Simulation summary

r²SCAN+rVV10 predicts that SbNS in P21/c has a heat of formation of -0.10 eV atom⁻¹.